Simulation summary

crystal; symmetry; system; functional; remark; result
RhSb; Pnma; (1 0 1) surface, Sb termination above Rh2Sb; r²SCAN; -; mean tensile surface stress (τ11 + τ22)/2 2.6 N/m
ZnMn3O7·3H2O; R-3; -; r2SCAN+U+rVV10; -; "Bader partial charge averaged over Zn sites 1.45 e; Bader partial charge averaged over Mn sites 1.99 e; Bader partial charge averaged over O sites -1.12 e; Bader partial charge averaged over H sites 0.63 e"
ordered CdTe0.5Se0.5; R3m; -; r2SCAN+rVV10; -; volume 31 A^3/atom
C6H3ClF3NO; P2_1/c; -; r2SCAN+rVV10; -; "H–N nearest-neighbor distance 1.03 Å; C–H nearest-neighbor distance 1.08 Å; C–O nearest-neighbor distance 1.24 Å; C–F nearest-neighbor distance 1.35 Å; NN C–C separation 1.36 Å; C–Cl nearest-neighbor distance 1.72 Å"
xenon(100) [Fm-3m] deposited on cesium fluoride (100) [Fm-3m]; -; -; r2SCAN+rVV10; -; "work of separation W_sep 0.139 J/m^2; minimum interfacial distance 3.84 Å; potential step due to the interface dipole 0.119 eV"
MgZr6O12; R-3; -; r²SCAN; -; "Bader partial charge averaged over Mg sites 1.76 e; Bader partial charge averaged over Zr sites 2.52 e; Bader partial charge averaged over O sites -1.41 e"
β-gallia; -; migration of the Cl_{O}–v_{O} pair, +3 charge state; RPA+ on HSE06's orbitals; "The guest and the vacancy have formal charges of one sign, so they may repel, and be kept together only by the definition; this method missed its lab check"; Em along [0 1 0] 1.95 eV
orthorhombic barium difluoride; Pnma; S incorporated on the F sublattice, site 4c at 0.47 0.25 0.83; r2SCAN with HSE06 band edges; further charges may be stable; "zero-phonon energy for electron capture at a centre of charge 0 4.75 eV; reorganization energy for electron capture by the q = 0 defect 1.16 eV; avg. phonon energy (e⁻ capture at q = 0) 32 meV; lower bound on the Huang–Rhys factor S for electron capture in charge state 0 36.0; configuration-coordinate crossing-point barrier for electron capture by the 0 charge state 2.76 eV; peak photon energy emitted if electron capture by the 0 charge state is radiative 3.58 eV"
KGaSb4; Pnma; -; r2SCAN+rVV10; -; "average Bader volume of K 22.7 Å3; average Bader volume of Ga 19.8 Å3; average Bader volume of Sb 38.0 Å3"
Ca3Al2Sn2; Immm; -; r²SCAN; -; electronic density of states N(EF) with SO coupling 0.27 per eV per atom
Tl3PaV2Se6; C2/m; -; r2SCAN+rVV10; -; "energy above the ground-state hull 0.0 meV/atom; crystal binding energy relative to isolated atoms 4.34 eV atom⁻¹; mass density 7.78 g/cm^3; formation energy per atom including spin-orbit coupling -0.980 eV atom⁻¹"
CoBi2O6; P-31m; +0.8% uniaxial strain along [0001]; GGA-PBEsol; doubtful: the cells may be in different spin or electronic states, so their differences needn't come from the stated change; minimum optical phonon frequency ω_min at the Γ point (imaginary modes negative) -175.9 cm-1
NaBiGe2Cl8; P-1; -; r2SCAN+rVV10 shifted to the HSE06 gap; -; "photon energy at which the direct absorption coefficient reaches 1 μm⁻¹ 3.70 eV; theoretical excess of the optical onset over the energy gap 0.30 eV; photon energy at which the direct absorption coefficient reaches 10 μm⁻¹ 3.75 eV; direct optical absorption coefficient α at λ = 589 nm 0.00 per μm; photovoltaic efficiency limit of a 0.5 μm film from direct optical transitions 0.5 %"
Rh3Pt3Sn2; Pmmm; -; r²SCAN; -; volume 16 A^3/atom
C6H7NSe3; P2_1/m; -; LDA; doubtful: it includes the strain energy of another functional's geometry; ΔHf 0.1 eV atom⁻¹
Al0.125Ga0.875As0.5625P0.4375/Ge0.96875Sn0.03125 on Ge(110); -; -; HSE06 + SOC; -; "valence band step from Ge0.96875Sn0.03125 to Al0.125Ga0.875As0.5625P0.4375 -0.883 eV; theoretical band gap Eg of Al0.125Ga0.875As0.5625P0.4375 1.731 eV; theoretical band gap Eg of Ge0.96875Sn0.03125 0.579 eV"
lutetium orthoaluminate; Imma; -; r²SCAN; -; "effective hole mass parallel to a 0.90 mₑ; c-axis hole mass mh,c 2.9 mₑ; effective hole mass parallel to b 6.2 mₑ"
samarium oxysulfide; P-3m1; at 600 K; r²SCAN; -; "a-axis κph within one 100 nm crystallite 5.4 W m-1 K-1; phonon thermal conductivity in the b direction inside one 100 nm grain 5.4 W m-1 K-1; single-grain lattice thermal conductivity κl (c axis, 100 nm grain) 3.0 W m-1 K-1"
Ti4TaPd3; P4/mmm; -; r2SCAN+SOC; -; volume 16 A^3/atom
Rb2InNp3O12; C2/m; -; r²SCAN; -; net μ_spin (SOC) 0.05 μB per formula unit
PtBrCl3; Cc; -; r2SCAN+rVV10; -; "Pt–Cl nearest-neighbor distance 2.28 Å; Pt–Br nearest-neighbor distance 2.42 Å"
CrPSe4; C2/m; -; r2SCAN+rVV10 shifted to the HSE06 gap; -; "theoretical excess of the optical onset over the energy gap 0.33 eV; photon energy at which the direct absorption coefficient reaches 10 μm⁻¹ 2.21 eV; direct optical absorption coefficient α at λ = 589 nm 5.8 per μm; photovoltaic efficiency limit of a 0.5 μm film from direct optical transitions 23.5 %"
amorphous Si64P23Al13 oxide; -; -; r2SCAN with HSE06's shift; a learned potential made the glass; "theoretical Tauc bandgap Eg 7.369 eV; refractive index at a wavelength of 633 nm 1.485"
Sr2BiSbO6; C2/m; electrons; r2SCAN + SOC; -; "thermoelectric power at 300 K and a carrier density of 1e+18 cm⁻³ -435 μV K⁻¹; thermoelectric power at 300 K and a carrier density of 1e+19 cm⁻³ -248 μV K⁻¹; thermoelectric power at 300 K and a carrier density of 1e+20 cm⁻³ -106 μV K⁻¹; thermoelectric power at 300 K and a carrier density of 1e+21 cm⁻³ -49 μV K⁻¹"